Calculated properties

Task: estimate the r2SCAN + spin-orbit coupling result for Hg1 P2 (space group Pna21).
Answer: a-axis electrical conductivity per relaxation time σ/τ of the undoped material at 900 K 0.0017 ×10¹⁸ per Ω m s, b-axis electrical conductivity per relaxation time σ/τ of the undoped material at 900 K 0.0017 ×10¹⁸ per Ω m s and undoped electrical conductivity over relaxation time along the c axis at 900 K 0.0020 ×10¹⁸ per Ω m s

Task: estimate the HSE06 + spin-orbit coupling result for Al1 Bi1 Hf2 Pd2 (space group I-42d).
Answer: a-axis electrical conductivity per relaxation time σ/τ of the undoped material at 300 K 7.1e-05 ×10¹⁸ per Ω m s, a-axis electrical conductivity per relaxation time σ/τ of the undoped material at 600 K 0.045 ×10¹⁸ per Ω m s, a-axis electrical conductivity per relaxation time σ/τ of the undoped material at 900 K 0.51 ×10¹⁸ per Ω m s, undoped electrical conductivity over relaxation time along the c axis at 300 K 3.6e-05 ×10¹⁸ per Ω m s, undoped electrical conductivity over relaxation time along the c axis at 600 K 0.029 ×10¹⁸ per Ω m s and undoped electrical conductivity over relaxation time along the c axis at 900 K 0.37 ×10¹⁸ per Ω m s

Task: estimate the r2SCAN + spin-orbit coupling result for Ga2 Se4 Te1 (space group I4/m).
Answer: σ/τ (undoped, 900 K) 0.00026 ×10¹⁸ per Ω m s

Task: estimate the r2SCAN + spin-orbit coupling result for chalcopyrite MgGeSb2 (remark: The undoped crystal's own electrons and holes change the coefficient by 10 μV/K or more up to 10¹⁸ per cm³ at 600 K and up to 10¹⁹ at 900 K, and the second set's often at heavier doping and lower temperature too. Those values hang on the gap, and on giving electrons and holes the same relaxation time. r2SCAN usually makes a gap too narrow. HSE06 gives these bands a gap of 0.87 eV).
Answer: σ/τ (undoped, 300 K) 9.3e-06 ×10¹⁸ per Ω m s, σ/τ (undoped, 600 K) 0.013 ×10¹⁸ per Ω m s and σ/τ (undoped, 900 K) 0.19 ×10¹⁸ per Ω m s

Task: estimate the r2SCAN + spin-orbit coupling result for Ag2 Ge1 Se1 Te2 (space group Cmc21) (remark: The undoped crystal's own electrons and holes change the coefficient by 10 μV/K or more up to 10¹⁸ per cm³ at 300 K, up to 10¹⁹ at 600 K and up to 10²⁰ at 900 K, and the second set's often at heavier doping and lower temperature too. Those values, of which some even have their sign reversed, hang on the gap, and on giving electrons and holes the same relaxation time. r2SCAN usually makes a gap too narrow. HSE06 gives these bands a gap of 0.53 eV).
Answer: σ/τ (undoped, 300 K) 0.070 ×10¹⁸ per Ω m s, σ/τ (undoped, 600 K) 0.72 ×10¹⁸ per Ω m s and σ/τ (undoped, 900 K) 1.8 ×10¹⁸ per Ω m s

Task: estimate the HSE06 + spin-orbit coupling result for Mg1 Si1 Sr1 (space group Pnma).
Answer: a-axis electrical conductivity per relaxation time σ/τ of the undoped material at 300 K 0.0015 ×10¹⁸ per Ω m s, a-axis electrical conductivity per relaxation time σ/τ of the undoped material at 600 K 0.11 ×10¹⁸ per Ω m s, a-axis electrical conductivity per relaxation time σ/τ of the undoped material at 900 K 0.64 ×10¹⁸ per Ω m s, b-axis electrical conductivity per relaxation time σ/τ of the undoped material at 300 K 0.0033 ×10¹⁸ per Ω m s, b-axis electrical conductivity per relaxation time σ/τ of the undoped material at 600 K 0.30 ×10¹⁸ per Ω m s and b-axis electrical conductivity per relaxation time σ/τ of the undoped material at 900 K 1.7 ×10¹⁸ per Ω m s

Task: estimate the HSE06 + spin-orbit coupling result for Ga1 In1 Se2 Te2 Zn1 (space group P1).
Answer: σ/τ (undoped, 900 K) 8.2e-05 ×10¹⁸ per Ω m s

Q: What does HSE06 + spin-orbit coupling give for chalcopyrite zinc tin phosphide?
A: The a-axis electrical conductivity per relaxation time σ/τ of the undoped material at 900 K is 0.00021 ×10¹⁸ per Ω m s and the undoped electrical conductivity over relaxation time along the c axis at 900 K is 0.00019 ×10¹⁸ per Ω m s.

Task: estimate the HSE06 + spin-orbit coupling result for Br7 S1 Ta3 (space group Cm).
Answer: ratio of electrical conductivity to relaxation time along the highest-conductivity axis at 900 K without doping 0.00077 ×10¹⁸ per Ω m s, second-largest principal value of intrinsic σ/τ at 900 K 0.00047 ×10¹⁸ per Ω m s and undoped electrical conductivity over relaxation time along the third principal axis at 900 K 0.00029 ×10¹⁸ per Ω m s

Task: estimate the r2SCAN + spin-orbit coupling result for As4 Ba3 Zn2 (space group C2/m) (remark: The undoped crystal's own electrons and holes change the coefficient by 10 μV/K or more up to 10²⁰ per cm³ at 300 K, up to 10²⁰ at 600 K and up to 10²⁰ at 900 K, and the second set's often at heavier doping and lower temperature too. Those values, of which some even have their sign reversed, hang on the overlap, and on giving electrons and holes the same relaxation time. r2SCAN can close a real gap. HSE06 gives these bands no gap).
Answer: undoped electrical conductivity over relaxation time along the third principal axis at 300 K 0.66 ×10¹⁸ per Ω m s, undoped electrical conductivity over relaxation time along the third principal axis at 600 K 0.74 ×10¹⁸ per Ω m s and undoped electrical conductivity over relaxation time along the third principal axis at 900 K 0.84 ×10¹⁸ per Ω m s

Task: estimate the r2SCAN + spin-orbit coupling result for Ag1 Au3 S2 (space group R-3m).
Answer: σ/τ (undoped, 900 K) 0.00035 ×10¹⁸ per Ω m s

Task: estimate the r2SCAN + spin-orbit coupling result for beta-SrSi2 (space group I41/amd) (remark: The undoped crystal's own electrons and holes change the coefficient by 10 μV/K or more up to 10²¹ per cm³ at 300 K, up to 10²¹ at 600 K and up to 10²¹ at 900 K, and the second set's often at heavier doping and lower temperature too. Those values, of which some even have their sign reversed, hang on the overlap, and on giving electrons and holes the same relaxation time. r2SCAN can close a real gap. HSE06 gives these bands no gap).
Answer: a-axis electrical conductivity per relaxation time σ/τ of the undoped material at 300 K 320 ×10¹⁸ per Ω m s, a-axis electrical conductivity per relaxation time σ/τ of the undoped material at 600 K 320 ×10¹⁸ per Ω m s, a-axis electrical conductivity per relaxation time σ/τ of the undoped material at 900 K 330 ×10¹⁸ per Ω m s, undoped electrical conductivity over relaxation time along the c axis at 300 K 170 ×10¹⁸ per Ω m s, undoped electrical conductivity over relaxation time along the c axis at 600 K 170 ×10¹⁸ per Ω m s and undoped electrical conductivity over relaxation time along the c axis at 900 K 170 ×10¹⁸ per Ω m s

Task: estimate the r2SCAN + spin-orbit coupling result for MgNi2H3 (space group Cmce) (remark: The undoped crystal's own electrons and holes change the coefficient by 10 μV/K or more up to 10²⁰ per cm³ at 300 K, up to 10²¹ at 600 K and up to 10²¹ at 900 K, and the second set's often at heavier doping and lower temperature too. Those values hang on the overlap, and on giving electrons and holes the same relaxation time. r2SCAN can close a real gap).
Answer: σ/τ (undoped, 300 K) 330 ×10¹⁸ per Ω m s, σ/τ (undoped, 600 K) 330 ×10¹⁸ per Ω m s and σ/τ (undoped, 900 K) 320 ×10¹⁸ per Ω m s

Q: What does r2SCAN + spin-orbit coupling give for Co1 Ga3 (space group P42/mnm) (remark: The undoped crystal's own electrons and holes change the coefficient by 10 μV/K or more up to 10²¹ per cm³ at 300 K, up to 10²¹ at 600 K and up to 10²¹ at 900 K, and the second set's often at heavier doping and lower temperature too. Those values, of which some even have their sign reversed, hang on the overlap, and on giving electrons and holes the same relaxation time)?
A: The σ/τ (undoped, 300 K) is 130 ×10¹⁸ per Ω m s, the σ/τ (undoped, 600 K) is 130 ×10¹⁸ per Ω m s and the σ/τ (undoped, 900 K) is 130 ×10¹⁸ per Ω m s.

Q: What does HSE06 + spin-orbit coupling give for Ga1 N3 Sr3 (space group P63/m)?
A: The a-axis electrical conductivity per relaxation time σ/τ of the undoped material at 900 K is 0.0020 ×10¹⁸ per Ω m s and the undoped electrical conductivity over relaxation time along the c axis at 900 K is 0.0016 ×10¹⁸ per Ω m s.

Q: What does r2SCAN + spin-orbit coupling give for BiCuO3 (space group Pnma) (remark: The undoped crystal's own electrons and holes change the coefficient by 10 μV/K or more up to 10¹⁸ per cm³ at 600 K and up to 10²⁰ at 900 K, and the second set's often at heavier doping and lower temperature too. Those values, of which some even have their sign reversed, hang on the gap, and on giving electrons and holes the same relaxation time. r2SCAN usually makes a gap too narrow)?
A: The σ/τ (undoped, 600 K) is 0.0073 ×10¹⁸ per Ω m s and the σ/τ (undoped, 900 K) is 0.15 ×10¹⁸ per Ω m s.

Q: What does HSE06 + spin-orbit coupling give for ordered GeTe0.25Se0.75 (space group Pmn21)?
A: The a-axis electrical conductivity per relaxation time σ/τ of the undoped material at 600 K is 0.0070 ×10¹⁸ per Ω m s, the a-axis electrical conductivity per relaxation time σ/τ of the undoped material at 900 K is 0.18 ×10¹⁸ per Ω m s, the b-axis electrical conductivity per relaxation time σ/τ of the undoped material at 600 K is 0.0043 ×10¹⁸ per Ω m s, the b-axis electrical conductivity per relaxation time σ/τ of the undoped material at 900 K is 0.11 ×10¹⁸ per Ω m s, the undoped electrical conductivity over relaxation time along the c axis at 600 K is 0.0017 ×10¹⁸ per Ω m s and the undoped electrical conductivity over relaxation time along the c axis at 900 K is 0.052 ×10¹⁸ per Ω m s.

Q: What does r2SCAN + spin-orbit coupling give for Hg3 S2 Te1 (space group Cc) (remark: The undoped crystal's own electrons and holes change the coefficient by 10 μV/K or more up to 10¹⁹ per cm³ at 300 K, up to 10²⁰ at 600 K and up to 10²⁰ at 900 K, and the second set's often at heavier doping and lower temperature too. Those values, of which some even have their sign reversed, hang on the gap, and on giving electrons and holes the same relaxation time. r2SCAN usually makes a gap too narrow)?
A: The ratio of electrical conductivity to relaxation time along the highest-conductivity axis at 300 K without doping is 0.94 ×10¹⁸ per Ω m s, the ratio of electrical conductivity to relaxation time along the highest-conductivity axis at 600 K without doping is 2.4 ×10¹⁸ per Ω m s, the ratio of electrical conductivity to relaxation time along the highest-conductivity axis at 900 K without doping is 4.1 ×10¹⁸ per Ω m s, the second-largest principal value of intrinsic σ/τ at 300 K is 0.68 ×10¹⁸ per Ω m s, the second-largest principal value of intrinsic σ/τ at 600 K is 2.0 ×10¹⁸ per Ω m s and the second-largest principal value of intrinsic σ/τ at 900 K is 3.6 ×10¹⁸ per Ω m s.

Q: What does HSE06 + spin-orbit coupling give for SrSnSe2 (space group Cm)?
A: The σ/τ (undoped, 300 K) is 9e-06 ×10¹⁸ per Ω m s, the σ/τ (undoped, 600 K) is 0.0094 ×10¹⁸ per Ω m s and the σ/τ (undoped, 900 K) is 0.13 ×10¹⁸ per Ω m s.

Q: What does r2SCAN + spin-orbit coupling give for Ba1 Mg2 P2 (space group P-3m1)?
A: The a-axis electrical conductivity per relaxation time σ/τ of the undoped material at 900 K is 0.0024 ×10¹⁸ per Ω m s and the undoped electrical conductivity over relaxation time along the c axis at 900 K is 0.00088 ×10¹⁸ per Ω m s.

Q: What does r2SCAN + spin-orbit coupling give for BaAl2Te4 (space group P4/nbm)?
A: The a-axis electrical conductivity per relaxation time σ/τ of the undoped material at 900 K is 0.00010 ×10¹⁸ per Ω m s and the undoped electrical conductivity over relaxation time along the c axis at 900 K is 0.00013 ×10¹⁸ per Ω m s.

Q: What does HSE06 + spin-orbit coupling give for ordered Hg0.5Cd0.5S (space group R3m)?
A: The σ/τ (undoped, 600 K) is 0.00011 ×10¹⁸ per Ω m s and the σ/τ (undoped, 900 K) is 0.0076 ×10¹⁸ per Ω m s.

Task: estimate the r2SCAN + spin-orbit coupling result for BaSr3Bi4O12 (space group P1) (remark: The undoped crystal's own electrons and holes change the coefficient by 10 μV/K or more up to 10¹⁸ per cm³ at 600 K and up to 10¹⁹ at 900 K, and the second set's often at heavier doping and lower temperature too. Those values, of which some even have their sign reversed, hang on the gap, and on giving electrons and holes the same relaxation time. r2SCAN usually makes a gap too narrow. HSE06 gives these bands a gap of 0.96 eV).
Answer: undoped electrical conductivity over relaxation time along the third principal axis at 300 K 4.9e-05 ×10¹⁸ per Ω m s, undoped electrical conductivity over relaxation time along the third principal axis at 600 K 0.029 ×10¹⁸ per Ω m s and undoped electrical conductivity over relaxation time along the third principal axis at 900 K 0.32 ×10¹⁸ per Ω m s

Task: estimate the r2SCAN + spin-orbit coupling result for In2 Se3 Te1 Zn1 (space group P1).
Answer: σ/τ (undoped, 600 K) 3.1e-05 ×10¹⁸ per Ω m s and σ/τ (undoped, 900 K) 0.0028 ×10¹⁸ per Ω m s

Task: estimate the r2SCAN + spin-orbit coupling result for Ru3Al2Si3 (space group P-1) (remark: The undoped crystal's own electrons and holes change the coefficient by 10 μV/K or more up to 10¹⁸ per cm³ at 300 K, up to 10¹⁹ at 600 K and up to 10²⁰ at 900 K, and the second set's often at heavier doping and lower temperature too. Those values hang on the gap, and on giving electrons and holes the same relaxation time. HSE06 gives these bands a gap of 0.60 eV).
Answer: undoped electrical conductivity over relaxation time along the third principal axis at 300 K 0.014 ×10¹⁸ per Ω m s, undoped electrical conductivity over relaxation time along the third principal axis at 600 K 0.37 ×10¹⁸ per Ω m s and undoped electrical conductivity over relaxation time along the third principal axis at 900 K 1.6 ×10¹⁸ per Ω m s

Task: estimate the HSE06 + spin-orbit coupling result for Ba2 Bi1 Mg1 Sb1 (space group Cmc21).
Answer: a-axis electrical conductivity per relaxation time σ/τ of the undoped material at 600 K 0.0020 ×10¹⁸ per Ω m s, a-axis electrical conductivity per relaxation time σ/τ of the undoped material at 900 K 0.055 ×10¹⁸ per Ω m s, b-axis electrical conductivity per relaxation time σ/τ of the undoped material at 600 K 0.00077 ×10¹⁸ per Ω m s, b-axis electrical conductivity per relaxation time σ/τ of the undoped material at 900 K 0.019 ×10¹⁸ per Ω m s, undoped electrical conductivity over relaxation time along the c axis at 600 K 0.00068 ×10¹⁸ per Ω m s and undoped electrical conductivity over relaxation time along the c axis at 900 K 0.020 ×10¹⁸ per Ω m s

Task: estimate the r2SCAN + spin-orbit coupling result for S2 Tb1 Tl1 (space group R-3m).
Answer: σ/τ (undoped, 900 K) 0.00022 ×10¹⁸ per Ω m s

Task: estimate the r2SCAN + spin-orbit coupling result for ordered Mg0.2Cd0.8Se (space group R3m).
Answer: a-axis electrical conductivity per relaxation time σ/τ of the undoped material at 900 K 0.0027 ×10¹⁸ per Ω m s and undoped electrical conductivity over relaxation time along the c axis at 900 K 0.0022 ×10¹⁸ per Ω m s

Q: What does r2SCAN + spin-orbit coupling give for Mo1 O6 Sb2 (space group P-1)?
A: The σ/τ (undoped, 900 K) is 0.00019 ×10¹⁸ per Ω m s.

Q: What does HSE06 + spin-orbit coupling give for CsPt2Se3 (space group R-3m)?
A: The σ/τ (undoped, 900 K) is 0.00089 ×10¹⁸ per Ω m s.

Q: What does r2SCAN + spin-orbit coupling give for As2 S1 Se2 (space group R-3m) (remark: The undoped crystal's own electrons and holes change the coefficient by 10 μV/K or more up to 10¹⁸ per cm³ at 600 K and up to 10¹⁹ at 900 K, and the second set's often at heavier doping and lower temperature too. Those values hang on the gap, and on giving electrons and holes the same relaxation time. r2SCAN usually makes a gap too narrow. HSE06 gives these bands a gap of 0.80 eV)?
A: The σ/τ (undoped, 300 K) is 2.3e-05 ×10¹⁸ per Ω m s, the σ/τ (undoped, 600 K) is 0.024 ×10¹⁸ per Ω m s and the σ/τ (undoped, 900 K) is 0.34 ×10¹⁸ per Ω m s.

Q: What does r2SCAN + spin-orbit coupling give for Ag2 Cu1 Ta1 Te4 (space group P-42m)?
A: The σ/τ (undoped, 600 K) is 4.8e-05 ×10¹⁸ per Ω m s and the σ/τ (undoped, 900 K) is 0.0047 ×10¹⁸ per Ω m s.